DFT results

Tl4CdI6 [P4/mnc] by r2SCAN0 -> cell volume (Z = 2) 851.0 Å³
half-Heusler ScAuSn [F-43m] by r2SCANh -> unit cell volume (12 atoms) 268.3 Å³